Calculated properties

| Formula | Symmetry | Case | Theory | Lowest HSE06 optical phonon frequency at Γ (negative if imaginary) [cm⁻¹] | Highest Γ-point phonon frequency without LO-TO splitting (HSE06) [cm⁻¹] | HSE06-calculated lowest vibrational frequency among modes that double the unit cell (negative for an unstable mode) [cm⁻¹] | Frequency of the most unstable phonon mode in HSE06 (negative, or 0 if all modes are stable) [cm⁻¹] | Phonon ω_max (HSE06) [cm⁻¹] | Average phonon frequency (HSE06) [cm⁻¹] |
|---|---|---|---|---|---|---|---|---|---|
| Li₈MgNp₂O₁₂ | #2 | element: Np | harmonic phonons in HSE06 (as a correction to r2SCAN's) | 86 | 825 | 51 | 0 | 868 | 355 |